Computed values

[DFT-r2SCAN] KCuO2 [Cmcm]: high-frequency dielectric constant ε_∞ (r2SCAN) = 3.67